DFT results

According to hybrid DFT (HSE06), La2MnInS5 [No. 36] has a calculated band gap Eg of 0.0 eV. At the DFT (r2SCAN) level, Ni2CuGa [Pmmn] shows a calculated band gap Eg of 0.0 eV.